Computed values

* ordered Mg0.8Zn0.2 (space group I4/m): r2SCAN ρλ along the worst axis 11.2 ×10⁻¹⁶ Ω m²
* FrBiBr6 (space group R-3): SOGGA lowest zone-center optical phonon frequency (negative if imaginary) 18.31 cm^-1
* Ti2N2S (space group Cmc21), +2% uniaxial strain along [001]: evGW0@PBEsol computed E_g^dir 3.190 eV
* CaMg14TiO16 (space group P4/mmm): r2SCAN+U calcium electric field gradient (V_zz) -3.79 ×10²¹ V/m², EFG asymmetry parameter η at the Ca site 0.01, Ca NQCC (absolute value) 3.74 MHz, highest Ca NQR frequency 0.801 MHz, titanium electric field gradient (V_zz) 5.61 ×10²¹ V/m², EFG asymmetry parameter η at the Ti site 0.36
* Co2Nb2O7 (space group C2/m): r2SCAN+U Nb–O nearest-neighbor distance 1.84 Å, Co–O nearest-neighbor distance 2.02 Å
* zinc metagermanate ilmenite, temperature: 300: HSE06 BTE-predicted c-direction phonon thermal conductivity κ_ph at room temperature in HSE06 6.43 W/(m·K)
* Mn2FeGe (space group F-43m): PET-OMat-S (machine-learned potential) lowest zone-center optical phonon frequency (negative if imaginary) 219.9 cm^-1
* largely disordered Mg3Ta gate on amorphous HfO2, with 2 interfacial O atoms per nm²: r2SCAN (remark: a learned potential made the glass; this method failed its lab check) effective work function of the metal on the dielectric 3.429 eV
* AgBiF4 (space group P4/mmm): r2SCAN Ag phonon band center 85 cm^-1, Bi phonon band center 101 cm^-1, F phonon band center 225 cm^-1
* Sr6As3F (space group Cmc21): r2SCAN+rVV10 density of states at the Fermi level 0.36 per eV per atom
* Ca3SbBO3 (space group P63/mmc): r2SCAN+rVV10 computed direct band gap 2.80 eV
* Ba3In2I8 (space group C2/m): r2SCAN+rVV10 E_above_hull 120 meV per atom, cohesion energy 3.31 eV per atom, crystallographic density D_x 4.22 g/cm3, formation energy E_f calculated with spin–orbit coupling (SOC) -1.474 eV per atom
* CsZn2Br5 (space group P21/m): r2SCAN+rVV10 Zn–Br nearest-neighbor distance 2.29 Å, Cs–Br nearest-neighbor distance 3.65 Å
* AgRh2Te4 (space group Fd-3m): r2SCAN+rVV10 absorption cross section per particle volume (C_abs/V) for a small sphere immersed in water, 400 to 700 nm 16 μm²/μm³, absorption cross section per particle volume (C_abs/V) for a small sphere immersed in water, 700 to 1350 nm 5.6 μm²/μm³
* aluminium orthovanadate (space group Cmcm), free holes: r2SCAN + spin-orbit coupling largest ratio of power factor to scattering time at room temperature with a thermopower of at least 100 μV/K in magnitude 7.3 ×10¹⁰ W/(m K² s)
* LaGaTcO5 (space group Pbam): HSE06 computed energy band gap 3.20 eV
* NdBi2O4I (space group P4/mmm), F_O center: r2SCAN with HSE06 band edges (remark: further charges may be stable; 4f levels left out) E(+1/0) - E_VBM 2.04 eV, E_CBM - E(+1/0) 0.00 eV
* CaNb6Sn6 (space group P6/mmm): r2SCAN spectral reflectance R(λ) at 450 nm 45 %, spectral reflectance R(λ) at 550 nm 46 %, spectral reflectance R(λ) at 633 nm 51 %, spectral reflectance R(λ) at 650 nm 52 %
* Sr5CaZn6 (space group Cmmm): r2SCAN ρλ along the worst axis 18.0 ×10⁻¹⁶ Ω m²
* Nb4Fe2In5 (space group P2/m): r2SCAN iron electric field gradient (V_zz) -3.21 ×10²¹ V/m², EFG asymmetry parameter η at the Fe site 0.71
* CaIn2F8 (space group C2/m): r2SCAN modulus of elasticity in shear 27 GPa, tensile modulus 71 GPa
* BaVSi2O7 (space group Cmcm): r2SCAN+U net magnetization 0.00 μB/atom
* Ca2CdSeO6 (space group R-3): HSE06 computed E_g^dir 3.596 eV, Hill shear modulus 46.56 GPa, Young's modulus E in the Hill approximation 125.0 GPa, Poisson's ratio ν_H in the Hill approximation 0.342, aggregate compressional wave velocity V_P 6.172 km s⁻¹, polycrystalline shear wave velocity 3.025 km s⁻¹
* Sc2Sn2O5 (space group C2/c): r2SCAN+rVV10 net magnetization 0.00 μB/atom
* Sr15Pd5O24 (space group C2): r2SCAN electron DOS effective mass 7.4 mₑ, effective density of states in the conduction band at room temperature 5.1e+20 cm⁻³, energy separation to the next conduction band of the same spin 0.01 eV, hole effective mass m_p* 44 mₑ, density of states effective mass of holes 13 mₑ, effective valence band density of states (300 K) 1.2e+21 cm⁻³
* CuHg2AlSe4 (space group I-42m): HSE06 computed energy band gap 0.87 eV
* Ni5Rh4 (space group I4/mmm): r2SCAN CIELAB lightness L* 88, a* -1, b* value 2, CIE 1976 a,b chroma 2
* KMnSe2 (space group I-4m2): PBEsol+SOC net magnetization 1.00 μB/atom
* CsRb2Mn3Cl9 (space group R-3m): r2SCAN+U+rVV10 m_n* parallel to the (001) plane 4.2 mₑ
* Nb6O (space group C2/m): r2SCAN oxygen electric field gradient (V_zz) -2.66 ×10²¹ V/m², EFG asymmetry parameter η at the O site 0.33, O NQCC (absolute value) 1.65 MHz, highest O NQR frequency 0.484 MHz
* Ti2Ga2Al (space group P4/m): r2SCAN C11 214 GPa, C12 63.8 GPa, C13 80.0 GPa, C33 203 GPa, C44 110 GPa, C66 71.8 GPa
* SrAl2O4 (space group C2): r2SCAN average Bader charge of Sr 1.67 e, average Bader charge of Al 2.56 e, average Bader charge of O -1.70 e